1. SrBa₂YTe₄ (space group P2/m): PBEsol enthalpy of formation -1.66 eV per atom
2. BaSrHgSn (space group P4/mmm), m/n superlattice, m = 1, n = 1: WC (remark: doubtful: it includes the strain energy of another functional's geometry) enthalpy of formation -0.66 eV per atom
3. ScAgSSe (space group R-3m): HSE06 enthalpy of formation -1.25 eV per atom
4. Y3Co4Si4 (space group I-43m): r2SCAN enthalpy of formation -0.68 eV per atom
5. Ca₃BiAs (space group Pmmn): r2SCAN+rVV10 enthalpy of formation -1.22 eV per atom
6. Ag₂S (space group Cmcm): r2SCAN enthalpy of formation -0.12 eV per atom [observed: Ag2S (α): formation enthalpy = -32.59 kJ/mol, or -0.1126 eV/atom (298.15 K)]
7. CaCo2SiGe (space group I4mm): LAK enthalpy of formation -0.29 eV per atom
8. alpha-quartz GeO₂: HSE06 enthalpy of formation -1.74 eV per atom [observed: formation enthalpy = -551 kJ/mol (hexagonal, 298 K)]